HSE06 with r2SCAN's spin-orbit shift predicts that YOBr on WSi2N4 has a theoretical lower sheet's gap of 2.73 eV and a theoretical upper sheet's gap of 5.89 eV.
HSE06 with r2SCAN's spin-orbit shift predicts that WSTe on WSSe has a theoretical lower sheet's gap of 1.90 eV and a theoretical upper sheet's gap of 1.65 eV.
HSE06 with r2SCAN's spin-orbit shift gives a bilayer with CdBr$_{2}$ on top of ZrSSe a theoretical lower sheet's gap of 1.38 eV and a theoretical upper sheet's gap of 4.38 eV.